Computed values

Compound & Space group & Functional & Remark & Average electron effective mass [m_0] \\
\hline
orthorhombic ZnBeS$_2$ & Pmc2$_1$ & r2SCAN & doubtful & 0.39 \\